Calculated properties

According to r²SCAN+rVV10, Au1 Cs2 O1 Zn1 (space group P21/m, no. 11) has a VLT (10 nm film) of 73 %, an energy width ΔE of the hyperbolic window of 1.70 eV and a mean imaginary part of the interband dielectric function from 800 to 2500 nm of 0.64.